Simulation summary

r²SCAN predicts that Ba2SnMnO6 (Fm-3m) (remark: not the ground state) has a net moment per formula unit of 3.0 μB.

r2SCAN+rVV10 predicts that hexagonal KBaSb (P6₃/mmc) has a net moment per formula unit of 0.00 μB.

r2SCAN+rVV10 gives tetragonal PbPr₂Se₄ (I-42d) (remark: 4f moments left out) a net moment per formula unit of 0.00 μB.

r2SCAN+U gives monoclinic Fe₂O₂(TeO₃) (P2₁/c) a net moment per formula unit of 0.00 μB.

r2SCAN+U predicts that GaMo3O6 (Ia-3) has a net moment per formula unit of 0.00 μB.

r²SCAN predicts that rhombohedral HfTa₂W₄ (R-3m) has a net moment per formula unit of 0.00 μB.

r²SCAN predicts that rhombohedral Ba₄Mg₃Sn₂₀ (R3m) has a net moment per formula unit of 0.00 μB.

r²SCAN gives tetragonal SrLa₂AlThN₃ (I4mm) a net moment per formula unit of 0.00 μB.

HSE06 gives hexagonal uranium disilicide (remark: other calculations of this phase find no net moment) a net moment per formula unit of 2.57 μB.

HSE06 gives rhombohedral MgCr₃VS₈ (R3m) a net moment per formula unit of 9.00 μB.

PBEsol predicts that B27 titanium monosilicide has a net moment per formula unit of 0.00 μB.

vdW-DF-cx gives HfVO4 (C2/m) a net moment per formula unit of 1.00 μB.